Calculated properties

Au2In2Bi in Cmc21 | DFT (r2SCAN) | mean Bader basin volume (Au) 23.5 Å³ | mean Bader basin volume (In) 21.6 Å³ | mean Bader basin volume (Bi) 28.3 Å³
TiNbRu2 in Fm-3m | DFT (r2SCAN) | absorption of a small sphere in water (400 to 700 nm) 6.5 μm²/μm³ | absorption of a small sphere in water (700 to 1350 nm) 4.9 μm²/μm³